Calculated properties

We ran r2SCAN+rVV10 on Pm-3m CoGa(110) on P4/nmm SrTiN2(001) and found that its shortest nearest-neighbour distance across the interface is 3.20 Å and its interface dipole barrier is 2.23 eV.